First-principles data

crystal	symmetry	method	result
Er1 Nb2 O8 Rb3	P-3m1	r²SCAN	unit cell volume (Z = 1) 259.1 Å³
Al1 Mg1 Ni1 Pt1	F-43m	SevenNet-0 (machine-learned potential)	cell volume (Z = 4) 226.2 Å³
Hf2 Mo3 Nb1	R-3m	r²SCAN	unit-cell volume (hexagonal axes, 18 atoms) 330.5 Å³
Ag1 Al1 Au7 Cu2 O2	R3m	r2SCAN+rVV10	volume of the conventional unit cell (hexagonal axes, Z = 3) 567.5 Å³
Sc2AgAl	Cmcm	r2SCAN+D3(BJ)-ATM	unit cell volume (Z = 4) 312.1 Å³; volume per atom 19.50 Å³
Al1 B2 P4 Sb1	P3m1	PET-MAD-S 1.6 (machine-learned potential)	cell volume (Z = 1) 139.3 Å³; volume per atom 17.41 Å³
Cd1 Se3 Zn2	P2₁/m	r2SCAN+D3(BJ)	conventional cell volume (Z = 2) 277.6 Å³
B1 Na1 Pt3	P6/mmm	PBEsol	cell volume (10 atoms) 145.8 Å³
Ge4 Ti3 Y2	P2₁/c	r²SCAN	volume of the unit cell 337.9 Å³; number of formula units Z 2
K3PO4·7H2O	P21	r²SCAN	cell volume V (Z = 2) 581.7 Å³; volume per atom 10.03 Å³
YNb	R-3m	PBEsol	volume of the conventional unit cell (hexagonal axes, 6 atoms) 134.0 Å³
Ba3Pd4Bi2As2	P-3m1	r2SCAN+rVV10	unit cell volume (Z = 1) 299.1 Å³
rhombohedral Al4C3	R-3m	PET-OMat-S (machine-learned potential)	volume of the conventional unit cell (hexagonal axes) 244.8 Å³; number of atoms in the cell 21
Br2 Ga1 I1	C2/m	HSE06+D3	unit cell volume (Z = 4) 656.5 Å³
Ni8 P2 Sc1	C2/m	r²SCAN	unit cell volume (Z = 2) 255.0 Å³; volume per atom 11.59 Å³
Mg1 O2 Zn1	Pmc2₁	LDA	volume of the unit cell 93.14 Å³; number of formula units Z 2; volume per atom 11.64 Å³